| Crystal | Space group | Theory | Remark | Result |
|---|---|---|---|---|
| TiRhPdGa | F-43m | GGA-PBEsol | - | unit cell volume (16 atoms) 228.9 Å³ |
| NaHgTe | C2/m | HSE | doubtful: it relaxed to a cell whose proportions differ from the given one's by over 8% | unit cell volume (12 atoms) 427.8 Å³; volume per atom 35.65 Å³ |
| Cs2GeCl6 | Fm-3m | r²SCAN | - | unit cell volume 1100 Å³; number of atoms in the cell 36 |
| Pb3Cd2Se2Te3 | R3m | GGA-PBEsol | - | unit cell volume (hexagonal axes, 30 atoms) 861.8 Å³ |
| Sn2SiGe3 | Cm | PET-OMAD-S (machine-learned potential) | - | unit cell volume 310.7 Å³; number of formula units Z 2 |
| Ca3MoO6 | R-3 | r²SCAN | - | unit cell volume (hexagonal axes) 826.2 Å³; number of atoms in the cell 60 |
| Li4Ni3Fe4O11 | C2/m | r²SCAN+U | - | unit cell volume 393.4 Å³; number of formula units Z 2 |
| Li2FeO3 | Cc | PBE+U | - | unit cell volume 209.3 Å³; number of formula units Z 4 |
| Ga5N2As2Sb | Cm | r²SCAN | - | unit cell volume 369.3 Å³; number of atoms in the cell 20; volume per atom 18.47 Å³ |
| Na2Zn3(SeO3)4 | C2/c | revTPSS | - | unit cell volume 1221 Å³; number of formula units Z 4 |
| Fe2SSe | P4mm | rev-vdW-DF2 | - | unit cell volume 67.98 Å³; number of formula units Z 1; volume per atom 16.99 Å³ |
| Ti6HfNb2In3 | Cmmm | PET-OMat-S (machine-learned potential) | - | unit cell volume (Z = 2) 454.7 Å³ |